DFT-PBE run on zinc-blende CdSe in F-43m finished: volume of the unit cell (Z = 4) = 241.6 Å³
LAK run on GaSb-I finished: volume of the unit cell = 245.2 Å³, number of formula units Z = 4
DFT-r2SCAN run on NbZr2O6 in Immm finished: volume of the unit cell = 193.5 Å³, number of atoms in the cell = 18
rVV10 run on C4H12Br4FeAs in F-43m finished: volume of the unit cell (Z = 4) = 1307 Å³
PET-MAD-S 1.6 (machine-learned potential) run on cubic Cl6 Cs2 Te1 in Fm-3m finished: volume of the unit cell = 1173 Å³, number of formula units Z = 4
DFT-PBE run on trigonal Ir1 Ni2 Si6 in P-3m1 finished: volume of the unit cell (Z = 1) = 128.1 Å³
DFT-PBEsol run on ZnHgSSe in R3m finished: volume of the unit cell (hexagonal axes) = 286.5 Å³, number of formula units Z = 3
DFT-PBEsol run on monoclinic N2 Ti1 Y1 in C2/m finished: volume of the unit cell = 91.68 Å³, number of formula units Z = 2, volume per atom = 11.46 Å³
DFT (LDA) run on B20 RuSi finished: volume of the unit cell = 101.6 Å³, number of atoms in the cell = 8
DFT-HSE06 run on monoclinic Cu1 O6 V2 in P2_1/c finished: volume of the unit cell = 242.1 Å³, number of atoms in the cell = 18
BEEF-vdW run on monoclinic Al1 Ca1 N3 Si1 in Cc finished: volume of the unit cell (Z = 4) = 286.3 Å³
PBE+D3(BJ) run on trigonal S7 Te1 W4 in P3m1 finished: volume of the unit cell = 217.9 Å³, number of formula units Z = 1
DFT-r2SCAN run on hexagonal Ag2 Ba1 Ni3 in P6/mmm finished: volume of the unit cell = 106.9 Å³, number of formula units Z = 1, volume per atom = 17.82 Å³
N12 run on tetragonal Ag2 Ru1 Sc2 in I4/mmm finished: volume of the unit cell = 174.3 Å³, number of formula units Z = 2, volume per atom = 17.43 Å³
WC run on orthorhombic Al2 B1 Ga1 P4 in Amm2 finished: volume of the unit cell = 288.1 Å³, number of atoms in the cell = 16
rVV10 run on hexagonal Br2 F1 La1 in P6_3/mmc finished: volume of the unit cell = 215.8 Å³, number of atoms in the cell = 8, volume per atom = 26.97 Å³
DFT-r2SCAN run on orthorhombic Al1 Ir1 Ru1 Ti1 in Pmma finished: volume of the unit cell = 111.4 Å³, number of formula units Z = 2
DFT-HSE06 run on rhombohedral Cd1 Pb4 Se2 Te3 in R3m finished: volume of the unit cell (hexagonal axes) = 929.2 Å³, number of atoms in the cell = 30
optB88-vdW run on monoclinic Nb1 S4 Sn1 in P2/m finished: volume of the unit cell (Z = 1) = 134.0 Å³
HSE06+D3(BJ) run on orthorhombic I2 O1 Os1 in Immm finished: volume of the unit cell = 185.6 Å³, number of atoms in the cell = 8
DFT-r2SCAN run on monoclinic Cu1 Nb1 Te2 in P2_1/m finished: volume of the unit cell = 181.4 Å³, number of formula units Z = 2
DFT-PBEsol run on cadmium dolomite (CdMgC2O6) finished: volume of the unit cell (hexagonal axes) = 309.0 Å³, number of formula units Z = 3
DFT-PBEsol run on rhombohedral Lu2 Se3 in R-3c finished: volume of the unit cell (hexagonal axes) = 789.5 Å³, number of atoms in the cell = 30, volume per atom = 26.32 Å³
DFT-PBEsol run on Mg2Fe3Ga in R-3m finished: volume of the unit cell (hexagonal axes, 18 atoms) = 252.4 Å³, volume per atom = 14.02 Å³
LDA+U run on Fr5CuO2Po in P4/mmm finished: volume of the unit cell = 331.3 Å³, number of formula units Z = 1, volume per atom = 36.81 Å³
rev-vdW-DF2 run on tetragonal Si1 Te1 Zr1 in P4/nmm finished: volume of the unit cell (6 atoms) = 129.8 Å³
PW91 run on Pb2ZrTiO6 in P4mm finished: volume of the unit cell = 141.3 Å³, number of atoms in the cell = 10, volume per atom = 14.13 Å³
SevenNet-0 (machine-learned potential) run on tetragonal Ba2 O6 Ti1 Zr1 in P4/mmm finished: volume of the unit cell = 142.5 Å³, number of atoms in the cell = 10
PET-OMat-S (machine-learned potential) run on rhombohedral ordered In1.5Ga0.5O3 in R3 finished: volume of the unit cell (hexagonal axes, 30 atoms) = 372.3 Å³
r²SCAN+rVV10 run on triclinic H5 Li1 O6 Te1 in P1 finished: volume of the unit cell (13 atoms) = 117.4 Å³
DFT-PBEsol run on orthorhombic Br1 Cl5 Cs1 Rb1 Tl2 in Imm2 finished: volume of the unit cell (20 atoms) = 693.6 Å³
optB88-vdW run on Hf4NiGaN2 in P-6m2 finished: volume of the unit cell (8 atoms) = 119.4 Å³